Calculated properties

crystal & space group & system & method & remark & γ_surf [J/m2] \\
\hline
Sm3CuSiS7 & P6_3 & (20-21)-oriented surface & r2SCAN+rVV10 & - & 0.95 \\
FeSbO4 & Cmmm & (010) surface, ending in O over FeSbO2 & r2SCAN+U & - & 0.65 \\
Al3O4(OH) & Cc & (310)-oriented surface, alternative termination & DFT-r2SCAN & may be polar & 1.78 \\
CuBS2 & P-4m2 & (110) surface & DFT-r2SCAN & - & 0.39 \\
Ca-Hg compound Ca5Hg3 & I4/mcm & (102)-oriented surface & DFT-r2SCAN & - & 0.59 \\
Cr-Re compound Cr4Re & I4/m & (321)-oriented surface & DFT-r2SCAN & - & 3.05 \\
potassium iridium selenide KIrSe2 & R-3m & (11-20)-oriented surface, film thickness 11.6 Å & DFT-r2SCAN & - & 0.81 \\
tantalum molybdenum oxide TaMoO5 & C2/c & (11-2)-oriented surface & r2SCAN+U+rVV10 & - & 0.88 \\